Simulation summary

When an Y self-interstitial in WYN3 (space group No. 11) is calculated with r²SCAN with HSE06 band edges, the transition level above valence band (+3/+2) is 1.75 eV, the transition level below conduction band (+3/+2) is 0.64 eV, the transition level above valence band (+2/+1) is 2.07 eV, the transition level below conduction band (+2/+1) is 0.31 eV, the transition level above valence band (+1/0) is 2.08 eV and the transition level below conduction band (+1/0) is 0.31 eV.
When F on O's site in BaTi2O5 (space group Pnma) (site 4c at 0.1 0.25 0.92) is calculated with r²SCAN with HSE06 band edges (remark: further charges may be stable), the transition level above valence band (+1/0) is 3.83 eV and the transition level below conduction band (+1/0) is 0.70 eV.
When a Se monovacancy in In2AgPSe2 (space group No. 119) is calculated with DD-RSH-CAM, the transition level above valence band (+2/0) is 0.43 eV and the transition level below conduction band (+2/0) is 0.68 eV.
We ran r²SCAN with HSE06 band edges on Sr on Ag's site in AgMg2GaS4 (space group I-42m) and found that its transition level above valence band (+1/0) is 3.20 eV and its transition level below conduction band (+1/0) is 0.06 eV.